DFT results

GaCoMn2 (#216) by MS-PBEl (remark: doubtful: the run may have ended in a false, metastable or unconverged electronic or spin state) => cell volume V 204.2 Å³, number of formula units Z 4
Ru2Ta (#139) by r2SCAN+rVV10 => cell volume V 89.70 Å³, number of atoms in the cell 6
Al5AuSi4 (#6) by r²SCAN => cell volume V 383.0 Å³, number of formula units Z 2, volume per atom 19.15 Å³
NiW (#123) by LDA => cell volume V (2 atoms) 25.32 Å³
W6TaNb2 (#12) by HSE12 => cell volume V 294.0 Å³, number of formula units Z 2
D022 VAl3 (I4/mmm) by PET-OMat-S (machine-learned potential) => cell volume V (8 atoms) 117.7 Å³
magnesium aluminum oxide spinel (#227) by RPBE => cell volume V 556.6 Å³, number of formula units Z 8, volume per atom 9.938 Å³
SnNb2Sc2Ge (#74) by r²SCAN => cell volume V (24 atoms) 488.0 Å³, volume per atom 20.33 Å³
PtTaSi (#11) by PBE => cell volume V (Z = 6) 277.2 Å³, volume per atom 15.40 Å³
PaTe3 (#11) by rev-vdW-DF2 => cell volume V (Z = 2) 254.0 Å³
YAgSb2 (P4/nmm) by PBE => cell volume V 200.3 Å³, number of atoms in the cell 8
MoCaB3 (#11) by r²SCAN => cell volume V 115.1 Å³, number of formula units Z 2